First-principles data

TM run on tetragonal P2Ru2Y [#139] finished: density of states within about 0.2 eV of the Fermi level = 0.368 states/eV per atom
WC+SOC run on Pt2PdZn4 [I4/mmm] finished: density of states within about 0.2 eV of the Fermi level = 0.277 states/eV per atom
DFT-LDA run on Mg2ZnCu3 [R-3m] finished: density of states within about 0.2 eV of the Fermi level = 0.376 states/eV per atom
hybrid DFT (HSE06) run on WPt3Ni, (010) film, about 14 Å thick (on the ordered crystal's own axes) finished: density of states within about 0.2 eV of the Fermi level = 0.568 states/eV per atom
DFT-LDA run on tetragonal Ag8Al [#139], (110) plane strained biaxially by +1.5% finished: density of states within about 0.2 eV of the Fermi level = 0.286 states/eV per atom
DFT (PBEsol) run on tetragonal AuSrZn3 [#107] finished: density of states within about 0.2 eV of the Fermi level = 0.503 states/eV per atom, shear modulus (Hill average) = 19.90 GPa, Young's modulus (Hill average) = 54.22 GPa, elastic constant C11 = 88.51 GPa, elastic constant C12 = 42.13 GPa, elastic constant C13 = 61.21 GPa
WC run on V2CGe [P63/mmc], +2.25% shear strain between [1-100] and [11-20] finished: density of states within about 0.2 eV of the Fermi level = 0.642 states/eV per atom
rMS-RPBEl run on tetragonal La2ScZn [#99] finished: density of states within about 0.2 eV of the Fermi level = 1.227 states/eV per atom, mean Fermi velocity = 2.795 10⁵ m/s
DFT (r2SCAN) run on trigonal CoO6PdSr [#149], fixed SrRhPdO6 cell finished: density of states within about 0.2 eV of the Fermi level = 0.515 states/eV per atom, spin polarisation near the Fermi level = -99.63 %, largest spin moment on one atom = 1.265 μB
OFR2 run on rhombohedral Ge3Nb2Ti2 [#166] finished: density of states within about 0.2 eV of the Fermi level = 0.386 states/eV per atom
DFT (r2SCAN) run on cubic Cu4IrTa [#216] finished: density of states within about 0.2 eV of the Fermi level = 0.208 states/eV per atom, shear modulus (Hill average) = 98.52 GPa, Young's modulus (Hill average) = 259.2 GPa, elastic constant C11 = 385.4 GPa, elastic constant C12 = 158.8 GPa, elastic constant C44 = 89.72 GPa
DFT (PBEsol) run on YPdGa2 [R-3m] finished: density of states within about 0.2 eV of the Fermi level = 0.444 states/eV per atom, mean Fermi velocity = 5.628 10⁵ m/s, shear modulus (Hill average) = 39.11 GPa, Young's modulus (Hill average) = 103.3 GPa, elastic constant C11 = 190.3 GPa, elastic constant C12 = 89.51 GPa
DFT (r2SCAN) run on orthorhombic InLaLi4 [#65] finished: density of states within about 0.2 eV of the Fermi level = 0.554 states/eV per atom, Drude plasma energy (mean over directions) = 3.667 eV, resistivity times mean free path, ρλ (mean over directions) = 17.83 10⁻¹⁶ Ω m²
OFR2 run on orthorhombic vanadium monoboride [#62] finished: density of states within about 0.2 eV of the Fermi level = 0.262 states/eV per atom
MS-B86bl run on (100)-oriented tetragonal AuFe2Rh surface [#139], 7.6 Å slab finished: density of states within about 0.2 eV of the Fermi level = 0.811 states/eV per atom, spin polarisation near the Fermi level = -64.89 %, largest spin moment on one atom = 3.207 μB
r2SCAN+rVV10 run on (010)-oriented orthorhombic Co6TaTi5 surface [#65], 12.5 Å slab (remark: doubtful) finished: density of states within about 0.2 eV of the Fermi level = 0.670 states/eV per atom, spin polarisation near the Fermi level = 45.41 %, largest spin moment on one atom = 1.426 μB
BEEF-vdW run on tetragonal RhV2 [#139] finished: density of states within about 0.2 eV of the Fermi level = 1.578 states/eV per atom, mean Fermi velocity = 2.587 10⁵ m/s
r2SCAN+rVV10 run on (11-20)-oriented rhombohedral C3Cr2NTi2 surface [#166], 7.3 Å slab finished: density of states within about 0.2 eV of the Fermi level = 0.496 states/eV per atom
DFT (PBEsol) run on V5RuFe4 [P4/mmm] finished: density of states within about 0.2 eV of the Fermi level = 1.272 states/eV per atom, spin polarisation near the Fermi level = 51.22 %, shear modulus (Hill average) = 69.64 GPa, Young's modulus (Hill average) = 190.5 GPa, elastic constant C11 = 323.2 GPa, elastic constant C12 = 204.1 GPa
optB88-vdW run on beta-tungsten monoboride finished: density of states within about 0.2 eV of the Fermi level = 0.402 states/eV per atom, mean Fermi velocity = 6.627 10⁵ m/s
DFT-LDA run on Y5PtZn4 [P4/mmm], (110) surface, 10.0 Å film finished: density of states within about 0.2 eV of the Fermi level = 0.928 states/eV per atom
hybrid DFT (HSE06) run on tetragonal AgIr6Pt [#123] finished: density of states within about 0.2 eV of the Fermi level = 1.026 states/eV per atom, shear modulus (Hill average) = 138.0 GPa, Young's modulus (Hill average) = 362.6 GPa, elastic constant C11 = 480.2 GPa, elastic constant C12 = 253.3 GPa, elastic constant C13 = 244.2 GPa
DFT (PBEsol) run on trigonal C2Ge2TiW3 [#156] finished: density of states within about 0.2 eV of the Fermi level = 0.381 states/eV per atom, shear modulus (Hill average) = 98.00 GPa, Young's modulus (Hill average) = 256.9 GPa, elastic constant C11 = 323.3 GPa, elastic constant C12 = 158.6 GPa, elastic constant C13 = 189.6 GPa
r2SCAN+SOC run on HfPdIn [P63/mmc] finished: density of states within about 0.2 eV of the Fermi level = 0.495 states/eV per atom
vdW-DF2 run on monoclinic HfSe6Sn2 [#12] finished: density of states within about 0.2 eV of the Fermi level = 0.253 states/eV per atom
hybrid DFT (HSE06) run on (100)-oriented orthorhombic Ag3AuLa3 surface [#44], 7.4 Å slab finished: density of states within about 0.2 eV of the Fermi level = 0.650 states/eV per atom
DFT (PBEsol) run on tetragonal Hf3Si2 [#127] finished: density of states within about 0.2 eV of the Fermi level = 0.708 states/eV per atom, shear modulus (Hill average) = 101.6 GPa, Young's modulus (Hill average) = 249.1 GPa, elastic constant C11 = 309.8 GPa, elastic constant C12 = 62.76 GPa, elastic constant C13 = 105.7 GPa
HSEsol run on tetragonal BiScZr [#129] finished: density of states within about 0.2 eV of the Fermi level = 0.645 states/eV per atom
HSE03 run on (001)-oriented monoclinic Ta10W surface [#12], 12.3 Å slab finished: density of states within about 0.2 eV of the Fermi level = 1.031 states/eV per atom
LAK run on CoCuSb3 [P63mc] finished: density of states within about 0.2 eV of the Fermi level = 0.566 states/eV per atom
v2-sregTM run on tetragonal CoMn4Ni4Pt [#83], (001) plane strained biaxially by +3% (remark: not the ground state) finished: density of states within about 0.2 eV of the Fermi level = 0.739 states/eV per atom, spin polarisation near the Fermi level = 7.16 %, largest spin moment on one atom = 3.359 μB
BEEF-vdW run on NiAs-type AlAs [P63/mmc] finished: density of states within about 0.2 eV of the Fermi level = 0.198 states/eV per atom, mean Fermi velocity = 6.810 10⁵ m/s